DFT results

| crystal | symmetry | method | result |
|---|---|---|---|
| Ni3VSe2S2 | Cmm2 | r2SCAN | electron occupation of the 3d subshell per nickel atom 8.7; nickel 3d band centre (filled states only, Fermi level at zero) -1.97 eV; electron occupation of the 3d subshell per vanadium atom 4.0; vanadium 3d band centre (filled states only, Fermi level at zero) -2.64 eV; electron occupation of the 4p subshell per selenium atom 4.5; selenium 4p band centre (filled states only, Fermi level at zero) -3.88 eV |
| tetragonal Yb2Ru3Ga10 | P4/mbm | r2SCAN | electron occupation of the 4s subshell per gallium atom 0.9; gallium 4s band centre (filled states only, Fermi level at zero) -6.75 eV; electron occupation of the 4p subshell per gallium atom 2.0; gallium 4p band centre (filled states only, Fermi level at zero) -3.49 eV |
| orthorhombic Ag2Te2S5 | Ima2 | r²SCAN+rVV10 | electron occupation of the 4d subshell per silver atom 9.8; centre of gravity of the occupied Ag 4d states with respect to the top of the valence band -3.12 eV; electron occupation of the 5s subshell per tellurium atom 1.8; centre of gravity of the occupied Te 5s states with respect to the top of the valence band -12.06 eV; electron occupation of the 5p subshell per tellurium atom 3.1; electron occupation of the 3p subshell per sulfur atom 4.6 |
| monoclinic FeCuZn3 | P21/m | r2SCAN | electron occupation of the 3d subshell per iron atom 6.9; iron 3d band centre (filled states only, Fermi level at zero) -2.64 eV; electron occupation of the 3d subshell per copper atom 9.8; copper 3d band centre (filled states only, Fermi level at zero) -3.44 eV; electron occupation of the 3d subshell per zinc atom 10; zinc 3d band centre (filled states only, Fermi level at zero) -7.76 eV |
| hexagonal HfTiSi | P-62m | r2SCAN | electron occupation of the 5d subshell per hafnium atom 3.2; hafnium 5d band centre (filled states only, Fermi level at zero) -1.79 eV; electron occupation of the 3d subshell per titanium atom 2.9; titanium 3d band centre (filled states only, Fermi level at zero) -1.39 eV; electron occupation of the 3p subshell per silicon atom 3.1; silicon 3p band centre (filled states only, Fermi level at zero) -2.88 eV |
| Ni7Cu3 | C2/m | r2SCAN | electron occupation of the 3d subshell per nickel atom 8.9; nickel 3d band centre (filled states only, Fermi level at zero) -1.97 eV; electron occupation of the 3d subshell per copper atom 9.7; copper 3d band centre (filled states only, Fermi level at zero) -3.10 eV |
| tetragonal Tl2MgSnS4 | I-42m | r²SCAN+rVV10 | electron occupation of the 3p subshell per sulfur atom 4.8; centre of gravity of the occupied S 3p states with respect to the top of the valence band -2.34 eV |
| orthorhombic Ca3Cu2Zn2Si4 | Immm | r2SCAN | electron occupation of the 3d subshell per copper atom 9.7; copper 3d band centre (filled states only, Fermi level at zero) -3.43 eV; electron occupation of the 3d subshell per zinc atom 9.9; zinc 3d band centre (filled states only, Fermi level at zero) -7.63 eV; electron occupation of the 3p subshell per silicon atom 3.8; silicon 3p band centre (filled states only, Fermi level at zero) -2.70 eV |
| orthorhombic Ni4Cu3Sn | Pmma | r2SCAN | electron occupation of the 3d subshell per nickel atom 9.0; nickel 3d band centre (filled states only, Fermi level at zero) -1.61 eV; electron occupation of the 3d subshell per copper atom 9.7; copper 3d band centre (filled states only, Fermi level at zero) -2.95 eV; electron occupation of the 5s subshell per tin atom 1.4; tin 5s band centre (filled states only, Fermi level at zero) -8.72 eV |
| monoclinic C12H13IN2O4 | P21 | r²SCAN+rVV10 | electron occupation of the 2p subshell per nitrogen atom 3.6; centre of gravity of the occupied N 2p states with respect to the top of the valence band -6.18 eV; electron occupation of the 5p subshell per iodine atom 4.9; centre of gravity of the occupied I 5p states with respect to the top of the valence band -2.09 eV |
| rhombohedral YZn9In2 | R-3m | r2SCAN | electron occupation of the 4d subshell per yttrium atom 2.8; yttrium 4d band centre (filled states only, Fermi level at zero) -2.64 eV; electron occupation of the 3d subshell per zinc atom 10; zinc 3d band centre (filled states only, Fermi level at zero) -8.07 eV; electron occupation of the 5s subshell per indium atom 1.5; indium 5s band centre (filled states only, Fermi level at zero) -5.50 eV |
| rhombohedral BaPb2(CO3)2F2 | R-3m | r²SCAN+rVV10 | electron occupation of the 5p subshell per barium atom 6.0; centre of gravity of the occupied Ba 5p states with respect to the top of the valence band -10.36 eV; electron occupation of the 6s subshell per lead atom 1.9; centre of gravity of the occupied Pb 6s states with respect to the top of the valence band -4.82 eV; electron occupation of the 6p subshell per lead atom 0.9; centre of gravity of the occupied Pb 6p states with respect to the top of the valence band -3.28 eV |
| orthorhombic CsRbAgP | Ama2 | r²SCAN+rVV10 | electron occupation of the 5p subshell per cesium atom 5.9; centre of gravity of the occupied Cs 5p states with respect to the top of the valence band -9.56 eV; electron occupation of the 4p subshell per rubidium atom 6.0; centre of gravity of the occupied Rb 4p states with respect to the top of the valence band -12.39 eV; electron occupation of the 4d subshell per silver atom 9.8; centre of gravity of the occupied Ag 4d states with respect to the top of the valence band -4.14 eV |
| monoclinic C13H13BrN2O5 | P21 | r²SCAN+rVV10 | electron occupation of the 2p subshell per carbon atom 2.6; centre of gravity of the occupied C 2p states with respect to the top of the valence band -5.36 eV; electron occupation of the 1s subshell per hydrogen atom 0.6; centre of gravity of the occupied H 1s states with respect to the top of the valence band -6.01 eV; electron occupation of the 2p subshell per oxygen atom 4.3; centre of gravity of the occupied O 2p states with respect to the top of the valence band -4.45 eV |
| LaCuGa | Pnma | r2SCAN | electron occupation of the 4s subshell per gallium atom 1.2; gallium 4s band centre (filled states only, Fermi level at zero) -6.19 eV; electron occupation of the 4p subshell per gallium atom 2.3; gallium 4p band centre (filled states only, Fermi level at zero) -1.92 eV |
| O3-KCrS2 | - | r2SCAN | electron occupation of the 3p subshell per potassium atom 6.0; centre of gravity of the occupied K 3p states with respect to the top of the valence band -13.82 eV; electron occupation of the 3d subshell per chromium atom 4.6; centre of gravity of the occupied Cr 3d states with respect to the top of the valence band -1.81 eV; electron occupation of the 3p subshell per sulfur atom 4.9; centre of gravity of the occupied S 3p states with respect to the top of the valence band -2.40 eV |
| HfPd8Sb2 | Immm | r2SCAN | electron occupation of the 5p subshell per antimony atom 3.3; antimony 5p band centre (filled states only, Fermi level at zero) -4.46 eV |
| orthorhombic EuMn2GeN | Cmcm | r2SCAN | electron occupation of the 5d subshell per europium atom 1.7; europium 5d band centre (filled states only, Fermi level at zero) -3.00 eV; electron occupation of the 4f subshell per europium atom 6.7; europium 4f band centre (filled states only, Fermi level at zero) -0.38 eV; electron occupation of the 3d subshell per manganese atom 5.5; manganese 3d band centre (filled states only, Fermi level at zero) -2.85 eV |
| tetragonal ordered Pt3In0.5Ga0.5 | P4/mmm | r2SCAN | electron occupation of the 4s subshell per gallium atom 1.3; gallium 4s band centre (filled states only, Fermi level at zero) -6.71 eV; electron occupation of the 4p subshell per gallium atom 2.1; gallium 4p band centre (filled states only, Fermi level at zero) -4.94 eV |
| tetragonal Rb2TlCd2F7 | I4/mmm | r2SCAN | electron occupation of the 4p subshell per rubidium atom 6.0; centre of gravity of the occupied Rb 4p states with respect to the top of the valence band -8.08 eV; electron occupation of the 6s subshell per thallium atom 1.9; centre of gravity of the occupied Tl 6s states with respect to the top of the valence band -2.02 eV; electron occupation of the 6p subshell per thallium atom 0.4; centre of gravity of the occupied Tl 6p states with respect to the top of the valence band -2.39 eV |
| tetragonal Sr2Pd3BiSb4 | P-4m2 | r²SCAN+rVV10 | electron occupation of the 5s subshell per antimony atom 1.7; antimony 5s band centre (filled states only, Fermi level at zero) -9.54 eV; electron occupation of the 5p subshell per antimony atom 3.7; antimony 5p band centre (filled states only, Fermi level at zero) -3.18 eV |
| orthorhombic BaAl2Si3O4N4 | Cmc21 | r2SCAN | electron occupation of the 2p subshell per oxygen atom 5.2; centre of gravity of the occupied O 2p states with respect to the top of the valence band -3.26 eV; electron occupation of the 2p subshell per nitrogen atom 4.6; centre of gravity of the occupied N 2p states with respect to the top of the valence band -2.96 eV |
| La3AuN | Cmcm | r²SCAN+rVV10 | electron occupation of the 5d subshell per lanthanum atom 2.0; lanthanum 5d band centre (filled states only, Fermi level at zero) -1.88 eV; electron occupation of the 4f subshell per lanthanum atom 0.2; lanthanum 4f band centre (filled states only, Fermi level at zero) -2.05 eV; electron occupation of the 5d subshell per gold atom 9.5; gold 5d band centre (filled states only, Fermi level at zero) -5.05 eV |
| orthorhombic Rb5SbO4Cl2 | Amm2 | r²SCAN+rVV10 | electron occupation of the 2p subshell per oxygen atom 5.2; centre of gravity of the occupied O 2p states with respect to the top of the valence band -1.00 eV; electron occupation of the 3p subshell per chlorine atom 5.8; centre of gravity of the occupied Cl 3p states with respect to the top of the valence band -1.02 eV |
| orthorhombic CuSn | Pnma | r2SCAN | electron occupation of the 3d subshell per copper atom 9.7; copper 3d band centre (filled states only, Fermi level at zero) -3.47 eV; electron occupation of the 5s subshell per tin atom 1.6; tin 5s band centre (filled states only, Fermi level at zero) -7.10 eV; electron occupation of the 5p subshell per tin atom 2.7; tin 5p band centre (filled states only, Fermi level at zero) -3.51 eV |
| monoclinic C11H12N4O | C2/c | r²SCAN+rVV10 | electron occupation of the 2p subshell per nitrogen atom 3.9; centre of gravity of the occupied N 2p states with respect to the top of the valence band -3.84 eV |
| cubic PaPt5 | F-43m | r2SCAN | electron occupation of the 6d subshell per protactinium atom 3.2; protactinium 6d band centre (filled states only, Fermi level at zero) -3.45 eV; electron occupation of the 5f subshell per protactinium atom 1.6; protactinium 5f band centre (filled states only, Fermi level at zero) -1.66 eV; electron occupation of the 5d subshell per platinum atom 8.8; platinum 5d band centre (filled states only, Fermi level at zero) -3.28 eV |
| hexagonal Sc3RhGa3Ge2 | P-62m | r2SCAN | electron occupation of the 3d subshell per scandium atom 1.9; scandium 3d band centre (filled states only, Fermi level at zero) -2.44 eV; electron occupation of the 4d subshell per rhodium atom 8.4; rhodium 4d band centre (filled states only, Fermi level at zero) -3.21 eV; electron occupation of the 4s subshell per gallium atom 1.0; gallium 4s band centre (filled states only, Fermi level at zero) -7.52 eV |
| tetragonal Sc4Ni3Al16 | P4/mmm | r2SCAN | electron occupation of the 3d subshell per scandium atom 2.1; scandium 3d band centre (filled states only, Fermi level at zero) -2.32 eV; electron occupation of the 3d subshell per nickel atom 8.9; nickel 3d band centre (filled states only, Fermi level at zero) -3.00 eV; electron occupation of the 3p subshell per aluminum atom 2.2; aluminum 3p band centre (filled states only, Fermi level at zero) -3.87 eV |
| monoclinic AgCoTeO6 | Cc | r²SCAN+U | electron occupation of the 4d subshell per silver atom 9.4; centre of gravity of the occupied Ag 4d states with respect to the top of the valence band -2.71 eV; electron occupation of the 3d subshell per cobalt atom 6.9; centre of gravity of the occupied Co 3d states with respect to the top of the valence band -3.68 eV; electron occupation of the 5s subshell per tellurium atom 0.7; centre of gravity of the occupied Te 5s states with respect to the top of the valence band -9.90 eV |
| Sc2InIrO8 | Cmmm | r2SCAN | electron occupation of the 3d subshell per scandium atom 1.1; scandium 3d band centre (filled states only, Fermi level at zero) -3.01 eV; electron occupation of the 5s subshell per indium atom 0.5; indium 5s band centre (filled states only, Fermi level at zero) -5.04 eV; electron occupation of the 5p subshell per indium atom 0.6; indium 5p band centre (filled states only, Fermi level at zero) -3.64 eV |
| trigonal CsYSnI6 | P312 | r²SCAN+rVV10 | electron occupation of the 5p subshell per iodine atom 5.4; centre of gravity of the occupied I 5p states with respect to the top of the valence band -1.78 eV |